First-principles data

formula  symmetry  method  bulk modulus B [GPa]
Li3Cr2(PO4)2F2  P-1  r²SCAN+U  84
Ge$_{3}$Li$_{4}$Sr  P4/mmm  HSE06  30